DFT results

HfTaPt₆ (P6₃/mmc), wavelength: 555, thickness: 200
functional: PBEsol, from the optical spectrum
plasma energy of the free electrons: 2.39 eV

BaAlGeF (P4/nmm)
functional: r2SCAN, from the optical spectrum
plasma energy of the free electrons: 1.50 eV

Hf₂GeAs₃ (P4̄m2), wavelength: 633, thickness: 10
functional: r2SCAN, from the optical spectrum
plasma energy of the free electrons: 4.17 eV

YMg3Pd4GeSb3 (P-43m)
functional: r2SCAN+rVV10, from the optical spectrum
plasma energy of the free electrons: 4.16 eV

B1 TbTe
functional: r2SCAN, from the optical spectrum
plasma energy of the free electrons: 5.97 eV

Ta₃Ir₄Al (P4/mmm)
functional: r2SCAN, from the optical spectrum
plasma energy of the free electrons: 6.63 eV

Ba₃La₂Ge₂S₄ (R3̄m)
functional: r2SCAN+rVV10, from the optical spectrum
plasma energy of the free electrons: 2.23 eV

Fe₁₃Sn₂ (P1̄)
functional: r2SCAN, from the optical spectrum
plasma energy of the free electrons: 4.35 eV